DFT results

In experiments on MgSe (rock salt, Fm-3m) at ambient pressure, the density is 4.2 g/cm³. Within HSE06, tetragonal magnesium selenide (space group P42/mnm) (at 1.5 GPa) is found to have a lattice parameter along the a axis of 7.065 Å, a unit-cell parameter c of 4.250 Å, a mass per unit volume of 3.233 g cm⁻³, an average distance from each atom to its closest neighbor of 2.528 Å, a shortest Mg–X distance (X in the first shell) of 2.528 Å and a longest Mg–neighbour distance in the first coordination sphere of 2.567 Å. orthorhombic HfY2N3 (space group Immm) was studied in r2SCAN, where its temperature coefficient of resistivity at room temperature equals 0.46 % per K, its 77 K resistivity equals 1.2 μΩ-cm, its electrical resistivity ρ at room temperature of a 8 nm wire oriented along the most favourable of the three axes equals 29 μΩ-cm, its current-weighted carrier mean free path ℓ (300 K) equals 10 nm, its Drude relaxation time at room temperature equals 11 fs and its Wiedemann–Franz electronic thermal conductivity at room temperature equals 46 W/mK. rhombohedral IrPd3GeSi3 (space group R3) was studied in PBEsol, where its lowest zone-center optical phonon frequency (negative if imaginary) equals 79.34 cm⁻¹. The Si 2p core level of C40 tantalum disilicide (space group P6422) (reference: silicon, in space group 227) was studied in r2SCAN, where its core-electron binding energy (CEBE) measured from the Fermi level equals 99.22 eV, its BE shift equals 0.43 eV, its initial-state CLS equals 0.75 eV and its final-state contribution to the CLS equals -0.31 eV.